Calculated properties

compound & space group & method & result \\
\hline
ErFe₃N₄ & Cm & DFT-r2SCAN & cell volume (64 atoms) 754.6 Å³ \\
Mg₃Ni₄O₈ & R3̄m & r2SCAN+U & cell volume (hexagonal axes, Z = 3) 431.6 Å³ \\
GeSi₃ & P3m1 & revTPSS & cell volume 83.08 Å³; number of formula units Z 1; volume per atom 20.77 Å³ \\
LiErS₂ & R3̄m & r2SCAN+rVV10 & cell volume (hexagonal axes, 12 atoms) 235.2 Å³; volume per atom 19.60 Å³ \\